First-principles data

## Sr₂RhPdBi₄ (space group Amm2)
r2SCAN+rVV10 results
average Bader volume per Sr atom: 21.7 Å^3
average Bader volume per Rh atom: 23.8 Å^3
average Bader volume per Pd atom: 24.2 Å^3
average Bader volume per Bi atom: 34.8 Å^3

## Ba7Ru4O15Cl2 (space group R-3m)
r2SCAN results
average Bader volume per Ba atom: 23.8 Å^3
average Bader volume per Ru atom: 10.1 Å^3
average Bader volume per O atom: 13.2 Å^3
average Bader volume per Cl atom: 37.5 Å^3

## AuAsF₆ (space group C2/c)
r2SCAN results
average Bader volume per Au atom: 27.5 Å^3
average Bader volume per As atom: 5.1 Å^3
average Bader volume per F atom: 14.1 Å^3

## Pu (space group P2₁/m)
r2SCAN results
average Bader volume per Pu atom: 24.3 Å^3

## C₈H₁₂ClN₃O₃S (space group P2₁)
r2SCAN+rVV10 results
average Bader volume per C atom: 7.5 Å^3
average Bader volume per H atom: 4.8 Å^3
average Bader volume per O atom: 15.4 Å^3
average Bader volume per N atom: 12.9 Å^3
average Bader volume per S atom: 25.6 Å^3
average Bader volume per Cl atom: 34.6 Å^3

## Li₂NiP₂S₆ (space group P312)
r2SCAN results
average Bader volume per Li atom: 3.6 Å^3
average Bader volume per Ni atom: 11.0 Å^3
average Bader volume per P atom: 11.3 Å^3
average Bader volume per S atom: 27.6 Å^3

## SrAgAu (space group P6̄m2)
r2SCAN results
average Bader volume per Sr atom: 19.6 Å^3
average Bader volume per Ag atom: 26.6 Å^3
average Bader volume per Au atom: 31.4 Å^3

## KNaS (space group Pnma)
r2SCAN results
average Bader volume per K atom: 22.0 Å^3
average Bader volume per Na atom: 10.0 Å^3
average Bader volume per S atom: 42.8 Å^3

## ZnN₄H₈Cl₂ (space group C2/m)
r2SCAN+rVV10 results
average Bader volume per Zn atom: 9.8 Å^3
average Bader volume per N atom: 11.1 Å^3
average Bader volume per H atom: 3.1 Å^3
average Bader volume per Cl atom: 29.3 Å^3

## TiTeS (space group P2₁/m)
r2SCAN+rVV10 results
average Bader volume per Ti atom: 9.8 Å^3
average Bader volume per Te atom: 36.2 Å^3
average Bader volume per S atom: 27.1 Å^3

## MgHfRhPt (space group F-43m)
r2SCAN results
average Bader volume per Mg atom: 5.2 Å^3
average Bader volume per Hf atom: 12.7 Å^3
average Bader volume per Rh atom: 22.0 Å^3
average Bader volume per Pt atom: 25.8 Å^3

## BaMgCdBi2 (space group P3m1)
r2SCAN+rVV10 results
average Bader volume per Ba atom: 29.8 Å^3
average Bader volume per Mg atom: 8.7 Å^3
average Bader volume per Cd atom: 27.3 Å^3
average Bader volume per Bi atom: 51.6 Å^3

## SrMgAg₂Ga (space group Imm2)
r2SCAN results
average Bader volume per Sr atom: 20.3 Å^3
average Bader volume per Mg atom: 8.2 Å^3
average Bader volume per Ag atom: 29.5 Å^3
average Bader volume per Ga atom: 28.3 Å^3

## C19H18O3 (space group P-1)
r2SCAN+rVV10 results
average Bader volume per C atom: 10.3 Å^3
average Bader volume per H atom: 6.6 Å^3
average Bader volume per O atom: 15.1 Å^3

## FeB-type HfB (space group Pnma)
r2SCAN results
average Bader volume per Hf atom: 13.8 Å^3
average Bader volume per B atom: 12.0 Å^3

## Na₂SeF₆ (space group P3̄1m)
r2SCAN results
average Bader volume per Na atom: 8.1 Å^3
average Bader volume per Se atom: 9.5 Å^3
average Bader volume per F atom: 15.6 Å^3

## MoCoP (space group P2₁/m)
r2SCAN results
average Bader volume per Mo atom: 12.9 Å^3
average Bader volume per Co atom: 9.9 Å^3
average Bader volume per P atom: 13.0 Å^3

## Ta₄C₃ (space group R3m)
r2SCAN results
average Bader volume per Ta atom: 13.1 Å^3
average Bader volume per C atom: 11.2 Å^3

## NaAs (space group P2₁2₁2₁)
r2SCAN results
average Bader volume per Na atom: 10.4 Å^3
average Bader volume per As atom: 37.8 Å^3

## MnPt6Al5 (space group C2/m)
r2SCAN results
average Bader volume per Mn atom: 10.6 Å^3
average Bader volume per Pt atom: 22.9 Å^3
average Bader volume per Al atom: 5.1 Å^3

## ZrNb₃ (space group Immm)
r2SCAN results
average Bader volume per Zr atom: 16.4 Å^3
average Bader volume per Nb atom: 20.1 Å^3

## Hf₂Zr (space group I4/mmm)
r2SCAN results
average Bader volume per Hf atom: 23.2 Å^3
average Bader volume per Zr atom: 21.4 Å^3

## Mo₆SbS₈ (space group R3̄)
r2SCAN results
average Bader volume per Mo atom: 13.2 Å^3
average Bader volume per Sb atom: 22.5 Å^3
average Bader volume per S atom: 21.9 Å^3

## SrNbSi₂O₇ (space group C2)
r2SCAN results
average Bader volume per Sr atom: 16.3 Å^3
average Bader volume per Nb atom: 10.9 Å^3
average Bader volume per Si atom: 2.8 Å^3
average Bader volume per O atom: 15.1 Å^3